First-principles data

Formula & Symmetry & System & Functional & Calculated energy band gap [eV] \\
\hline
HfZr7B4N4 & Cm & - & OFR2 & 0.00 \\
OsRe6CN2 & P-6m2 & - & DFT-r2SCAN & 0.00 \\
In4P2AsSb & P3m1 & -1% (0001) biaxial strain & r2SCANh+SOC & 0.36 \\
CAl4Cl6O & R3m & pressurized to 0.5 GPa & HSE06+D3 & 3.37 \\